Calculations on Y3O (R-3c) with vdW-DF-cx yield a density of states within about 0.2 eV of the Fermi level of 1.044 states/eV per atom. With r2SCAN meta-GGA, we obtain for SnCuSbO6 (P42nm, #102) an energy of formation of -1.4 eV/atom. Calculations on YPtAl (Pnma) with r2SCAN meta-GGA yield a volume of 20 Å³/atom. Calculations on SnAg2Te2S (Cmc21, #36) with r2SCAN+rVV10 yield an electrons per atom (filled shells, Ag 4d) of 9.9, a band centre from the valence band top (filled shells, Ag 4d) of -3.88 eV, an electrons per atom (filled shells, Sn 5s) of 1.4, a band centre from the valence band top (filled shells, Sn 5s) of -8.42 eV, an electrons per atom (filled shells, Sn 5p) of 2.1 and an electrons per atom (filled shells, Te 5s) of 1.8. Calculations on cubic TiN (100) on a rhombohedral Bi2Te3 (0001) substrate with r2SCAN+rVV10 (remark: this method failed a lab check: work of separation) yield a work of separation of 0.572 J/m². With HSE06 hybrid DFT, we obtain for the O_N–P_Si center in beta-silicon nitride a metastable transition level above valence band (-1/-2) of 4.25 eV and a metastable transition level below conduction band (-1/-2) of 1.52 eV. With r2SCAN+rVV10 with HSE06 band edges, we obtain for the monoclinic Nb2O5 (100)/rhombohedral RbDyS2 (10-14) interface (remark: 4f levels left out) a valence offset (film less substrate) of -2.68 eV and a conduction offset (film less substrate) of -1.71 eV. Calculations on F_Se in Sr2Ge2Se5 (P21/c, #14) (site multiplicity 4, Wyckoff letter e, coordinates 0.32 0.51 0.29) with r2SCAN+rVV10 with HSE06 band edges (remark: further charges may be stable) yield a transition level above valence band (+1/-1) of 1.57 eV and a transition level below conduction band (+1/-1) of 0.58 eV. With r2SCAN with HSE06 band edges, we obtain for Nb_U in ULi4O5 (I4/m, #87) a unpaired electrons (charge +1) of 0.00, a unpaired electrons (charge 0) of 1 and a unpaired electrons (charge -1) of 0.00. Calculations on Y2PtZn16 (R3m) with r2SCAN meta-GGA (remark: metallic, and in good metals electrons carry most of the heat) yield a bulk over shear modulus of 1.94, a longitudinal sound speed of 4.60 km/s, a transverse sound speed of 2.54 km/s, a mean sound speed of 2.83 km/s, a Debye temperature of 338 K and a minimum lattice thermal conductivity of 0.87 W/(m K). With r2SCAN with spin–orbit coupling, we obtain for Ag2BaSiTe3S (Cm, #8) (remark: The undoped crystal's own electrons and holes change the coefficient by 10 μV/K or more up to 10¹⁸ per cm³ at 900 K, and the second set's often at heavier doping and lower temperature too. Those values hang on the gap, and on giving electrons and holes the same relaxation time. r2SCAN usually makes a gap too narrow. HSE06 gives these bands a gap of 1.28 eV) a undoped carriers of each sign (600 K) of 6.2e+15 per cm³ and a undoped carriers of each sign (900 K) of 2e+17 per cm³. Calculations on SnIn2La3 (P-3m1, #164) with r2SCAN meta-GGA yield an elastic constant (C11) of 81.3 GPa, an elastic constant (C12) of 46.2 GPa, an elastic constant (C13) of 31.2 GPa, an elastic constant (C33) of 86.5 GPa, an elastic constant (C44) of 14.3 GPa and an elastic constant (C14) of 14.1 GPa.